Computed values

| crystal | space group | functional | result |
|---|---|---|---|
| AlAgLa | Imm2, orthorhombic | r2SCAN | formation energy relative to the convex hull 0.0 meV atom⁻¹; atomisation energy per atom 3.90 eV atom⁻¹; density of states at the Fermi level 0.53 per eV per atom; bare electronic specific heat coefficient γ 3.75 mJ/(mol K²); theoretical density 6.26 g/cc |
| Zn8Ag3Y | P3m1, trigonal | r2SCAN | formation energy relative to the convex hull 82 meV atom⁻¹; atomisation energy per atom 2.18 eV atom⁻¹; density of states at the Fermi level 0.38 per eV per atom; bare electronic specific heat coefficient γ 10.7 mJ/(mol K²); theoretical density 8.05 g/cc |
| Al3Pd7 | C2/m, monoclinic | r2SCAN | formation energy relative to the convex hull 1 meV atom⁻¹; atomisation energy per atom 4.71 eV atom⁻¹; density of states at the Fermi level 0.29 per eV per atom; bare electronic specific heat coefficient γ 6.9 mJ/(mol K²); theoretical density 9.51 g/cc |
| SnSi23 | Pm-3n, cubic | r2SCAN | formation energy relative to the convex hull 150 meV atom⁻¹; atomisation energy per atom 4.46 eV atom⁻¹; density of states at the Fermi level 0.19 per eV per atom; bare electronic specific heat coefficient γ 10.8 mJ/(mol K²); theoretical density 2.39 g/cc; formation energy E_f calculated with spin–orbit coupling (SOC) 0.151 eV atom⁻¹ |